orthorhombic RuCr (space group Cmcm) / r2SCAN / density 9.35 g/cm³ / energy above competing phases 161 meV/atom / cohesive energy 4.73 eV/atom / states at Fermi level 0.90 per eV per atom
orthorhombic SnPb2S2Te (space group Immm), (001) biaxial strain, ε = -4.5% / PET-OMat-S (machine-learned potential) / energy relative to the unstrained cell 28.98 meV/atom / mean in-plane stress, positive in tension -3.654 GPa
TaCo3 (space group R-3m) / r2SCAN / density 12.54 g/cm³ / cohesive energy 5.62 eV/atom / states at Fermi level 0.67 per eV per atom [measured: TaCo3 (α, Cu3Au type, Pm-3m): density = 12.25 g/cm³ (X-ray density, metastable phase, X-ray diffraction)]
orthorhombic Sn3In5 (space group Cmcm) / r2SCAN / energy of formation 0.04 eV per atom